First-principles data

Crystal; Space group; Case; Functional; Remark; Result
BeMg4Se3Te2; Imm2; -; r2SCAN meta-GGA; doubtful; hole effective mass (harmonic mean over directions) 0.798 m_0
carbon dioxide; Pbcn; -; r²SCAN+D3(BJ); doubtful; hole effective mass (harmonic mean over directions) 3.280 m_0
TaNiGa intermetallic; F-43m; -; r2SCAN meta-GGA; -; hole effective mass (harmonic mean over directions) 0.231 m_0
zirconium platinum nickel germanide (Zr3Pt2NiGe3); P3m1; fixed Ti3Pt2NiGe3 cell; r²SCAN-L; -; hole effective mass (harmonic mean over directions) 0.565 m_0
calcium silver telluride (CaAg2Te2); P-3m1; -; DFT (PBEsol); -; "hole effective mass (harmonic mean over directions) 0.212 m_0; Voigt–Reuss–Hill shear modulus 15.03 GPa; E_Hill 41.04 GPa; second-order elastic constant C11 76.59 GPa; second-order elastic constant C12 40.96 GPa"
silver gold cadmium oxide (Ag3AuCd2O8); P-1; under biaxial strain of -1.2% in the (010) plane; DFT (PBEsol); doubtful; hole effective mass (harmonic mean over directions) 2.858 m_0
ordered Mg0.5Hg0.5Te; Amm2; -; r2SCAN meta-GGA; -; "hole effective mass (harmonic mean over directions) 0.294 m_0; max. Γ phonon freq. (computed cell) 261.8 cm⁻¹"
Zn6MgS6Se; R3m; -; r2SCAN meta-GGA; -; hole effective mass (harmonic mean over directions) 0.453 m_0
magnesium cobalt manganese oxide (MgCoMn3O8); P63mc; -; DFT (PBEsol); "not the ground state; doubtful: the gap is so narrow that the bands may be inverted"; hole effective mass (harmonic mean over directions) 6.201 m_0
barium platinum fluoride (BaPtF); R-3m; -; BLYP; doubtful; hole effective mass (harmonic mean over directions) 4.325 m_0
SrCuSeF; P4/nmm; under biaxial strain of -0.75% in the (001) plane; DFT (PBEsol); doubtful; hole effective mass (harmonic mean over directions) 0.600 m_0
AlB2N3; C2/m; external pressure of 0.5 GPa; vdW-DF; doubtful; hole effective mass (harmonic mean over directions) 1.082 m_0
Cs2HfBr2I4; C2/m; -; r2SCAN meta-GGA; doubtful; hole effective mass (harmonic mean over directions) 0.920 m_0
InGaP2; P-421m; 2 + 2 superlattice; HSE06 hybrid DFT; -; hole effective mass (harmonic mean over directions) 0.291 m_0
B4SbAsP2; Pm; 2:2 superlattice; PBEsol+D3(BJ); doubtful: the gap is so narrow that the bands may be inverted; hole effective mass (harmonic mean over directions) 0.340 m_0
ordered ZnS0.75Te0.125Se0.125; Pm; -; mBJ; -; hole effective mass (harmonic mean over directions) 0.626 m_0
potassium lithium vanadium oxide (KLi2VO4); I-42m; -; SOGGA11; doubtful: it relaxed to a cell whose proportions differ from the given one's by over 8%; hole effective mass (harmonic mean over directions) 3.541 m_0
Ca2MgSe3; Immm; -; WC; -; "hole effective mass (harmonic mean over directions) 0.407 m_0; median optical transition energy 5.390 eV"
ordered Hg0.2Zn0.8S0.2Se0.8; R3m; -; WC; doubtful: the gap is so narrow that the bands may be inverted; hole effective mass (harmonic mean over directions) 0.171 m_0
HgZn2SSe2; I-4m2; -; DFT (PBEsol); -; "hole effective mass (harmonic mean over directions) 0.130 m_0; Voigt–Reuss–Hill shear modulus 23.26 GPa; E_Hill 62.28 GPa; second-order elastic constant C11 101.5 GPa; second-order elastic constant C12 35.11 GPa"
calcium gold fluoride (CaAu2F8); C2/m; -; BEEF-vdW; doubtful; hole effective mass (harmonic mean over directions) 6.172 m_0
TlGa3O4Cl4; Fmm2; -; r²SCAN+D3(BJ); -; "hole effective mass (harmonic mean over directions) 1.871 m_0; max. Γ phonon freq. (computed cell) 722.5 cm⁻¹"
Ag6AsPO8; R3; -; PBEsol+D3; -; hole effective mass (harmonic mean over directions) 2.051 m_0
Cu2ZnSiS2Te2; C2; -; DFT (PBEsol); -; "hole effective mass (harmonic mean over directions) 0.319 m_0; median optical transition energy 3.911 eV"